First-principles data

r2SCAN predicts that the inner-shell 1s electrons of N atoms in InAlN2 in Pmc21, #26 (reference: TiN, in space group 225) has an EB measured from E_VBM of 395.06 eV, a BE shift of -2.11 eV, an initial-state term of the binding energy shift ΔEB of -2.94 eV and a final-state contribution to the core-level shift of 0.83 eV.

r2SCAN predicts that the O 1s core level of SrNb2O6 in P-31m (reference: IrO2, in space group 136) has an EB measured from E_VBM of 527.53 eV, a BE shift of -2.47 eV, an initial-state term of the binding energy shift ΔEB of -3.82 eV and a final-state contribution to the core-level shift of 1.35 eV.

HSE06 gives the inner-shell 4f7/2 electrons of Bi atoms in alpha-Bi2O2(SeO3) in Aem2, #39 an EB measured from E_VBM of 155.39 eV.

r2SCAN gives the inner-shell 1s electrons of O atoms in Sn4(C2O4)(PO4)2 in P21/c, #14 (reference: IrO2, in space group 136) an EB measured from E_VBM of 530.45 eV, a BE shift of 0.45 eV, an initial-state term of the binding energy shift ΔEB of -1.80 eV and a final-state contribution to the core-level shift of 2.25 eV.

HSE06 predicts that the inner-shell 1s electrons of O atoms in Zn2VO(PO4)2 in I4cm, #108 has an EB measured from E_VBM of 528.76 eV.

HSE06 predicts that the As 3d5/2 core level of Ga4As3P in P-43m has an EB measured from E_VBM of 40.00 eV.

HSE06 gives the inner-shell 3d5/2 electrons of Sn atoms in LiNbO3-type ZnSnO3 in R3c, #161 an EB measured from E_VBM of 480.97 eV.

r2SCAN predicts that the inner-shell 1s electrons of C atoms in La(CN2)F in Cmcm, #63 (reference: graphite, in space group 194) has an EB measured from E_VBM of 285.26 eV, a BE shift of 0.86 eV, an initial-state term of the binding energy shift ΔEB of -0.27 eV and a final-state contribution to the core-level shift of 1.14 eV.

r2SCAN predicts that the Mn 2p core level of SrMnGe in P4/nmm (reference: ferromagnetic MnP, in space group 62) has an EB measured from E_VBM of 639.18 eV, a BE shift of 0.48 eV, an initial-state term of the binding energy shift ΔEB of -0.10 eV and a final-state contribution to the core-level shift of 0.57 eV.

r2SCAN gives the O 1s core level of brookite TiO2 in Pbca (reference: IrO2, in space group 136) an EB measured from E_VBM of 527.70 eV, a BE shift of -2.30 eV, an initial-state term of the binding energy shift ΔEB of -3.31 eV and a final-state contribution to the core-level shift of 1.01 eV.

r2SCAN gives the inner-shell 3d electrons of Ge atoms in hexagonal GeSb4Te7 in P-3m1, #164 (reference: germanium, in space group 227) an EB measured from E_VBM of 29.85 eV, a BE shift of 0.49 eV, an initial-state term of the binding energy shift ΔEB of 0.60 eV and a final-state contribution to the core-level shift of -0.11 eV.

r2SCAN predicts that the inner-shell 3d electrons of Te atoms in MgCdTe2 in R3m, #160 (reference: NiTe2, in space group 164) has an EB measured from E_VBM of 571.83 eV, a BE shift of -0.79 eV, an initial-state term of the binding energy shift ΔEB of -1.95 eV and a final-state contribution to the core-level shift of 1.17 eV.